At the HSE06+SOC level, the Al0.5Ga0.5As/In0.125Al0.875As0.625P0.375 heterojunction, pseudomorphic on GaAs(110) shows an electron barrier from the first layer into the second of -0.291 eV, a hole barrier from the first layer into the second of 0.348 eV, a calculated first layer's gap of 1.943 eV and a calculated second layer's gap of 2.000 eV.

At the HSE06+SOC level, GaAs/Al0.875Ga0.125As0.9375Sb0.0625 on GaAs(001) shows an electron barrier from the first layer into the second of 0.125 eV, a hole barrier from the first layer into the second of 0.348 eV, a calculated first layer's gap of 1.30 eV and a calculated second layer's gap of 1.78 eV.

According to HSE06+SOC, the Si0.1875Ge0.8125/Si0.1875Ge0.71875Sn0.09375 heterojunction, pseudomorphic on Si0.5Ge0.5(001) has an electron barrier from the first layer into the second of -0.0659 eV, a hole barrier from the first layer into the second of -0.217 eV, a calculated first layer's gap of 0.812 eV and a calculated second layer's gap of 0.529 eV.

At the a dielectric-dependent hybrid+SOC level, the PbZrO3/PbZr0.25Sn0.75O3 heterojunction, pseudomorphic on PrScO3(001) (remark: this method failed a lab check: barrier for electrons) shows an electron barrier from the first layer into the second of -0.352 eV.

At the HSE06+SOC level, AlN/Al0.375Ga0.625N on GaN(0001) shows an electron barrier from the first layer into the second of -0.944 eV, a calculated first layer's gap of 5.08 eV and a calculated second layer's gap of 3.88 eV.

According to a dielectric-dependent hybrid+SOC, the β-Al0.75In0.25GaO3/β-Al1.5Ga0.5O3 heterojunction, pseudomorphic on β-Al0.5Ga1.5O3(−201) has an electron barrier from the first layer into the second of 0.726 eV, a calculated first layer's gap of 5.602 eV and a calculated second layer's gap of 6.791 eV.

At the HSE06+SOC level, Si0.78125Ge0.21875/Si0.40625Ge0.59375 on Ge(001) shows an electron barrier from the first layer into the second of 0.347 eV, a hole barrier from the first layer into the second of -0.175 eV, a calculated first layer's gap of 0.539 eV and a calculated second layer's gap of 0.710 eV.

At the HSE06+SOC level, In0.125Ga0.875As0.1875Sb0.8125/Al0.5Ga0.5As0.25Sb0.75 on GaSb(001) shows an electron barrier from the first layer into the second of 0.504 eV, a hole barrier from the first layer into the second of 0.218 eV, a calculated first layer's gap of 0.355 eV and a calculated second layer's gap of 1.08 eV.